First-principles data

Q: What does DFT-PBEsol give for intermetallic SrCuZn2Ga (Imm2, #44) (remark: without LO-TO splitting)?
A: The highest zone-center phonon is 194 cm-1.

Q: What does DFT-r2SCAN give for intermetallic LaAg3Al2 (P6/mmm, #191) (remark: has imaginary modes; without LO-TO splitting)?
A: The highest zone-center phonon is 272 cm-1.

Q: What does PET-OMat-S (machine-learned potential) give for barium strontium zinc phosphide (BaSrZnP2) (Cmc21, #36) (remark: without LO-TO splitting)?
A: The highest zone-center phonon is 264 cm-1.

Q: What does DFT-r2SCAN give for beryllium gallium aluminum selenide (BeGaAlSe4) (I-4, #82) (remark: without LO-TO splitting)?
A: The highest zone-center phonon is 478 cm-1.

Task: estimate the DFT-HSE06 result for intermetallic NbIn3 (I4/mmm, #139) (remark: without LO-TO splitting).
Answer: highest zone-center phonon 181 cm-1

Task: estimate the r2SCAN+rVV10 result for Tl2PtBr2Cl4 (I4/mmm) (remark: without LO-TO splitting).
Answer: highest zone-center phonon 339 cm-1

Task: estimate the SevenNet-l3i5 (machine-learned potential) result for SrSnP2O8 (C2/m, #12) (remark: without LO-TO splitting).
Answer: highest zone-center phonon 1138 cm-1

Q: What does rev-vdW-DF2 give for B11 TiAu (remark: without LO-TO splitting)?
A: The highest zone-center phonon is 287 cm-1.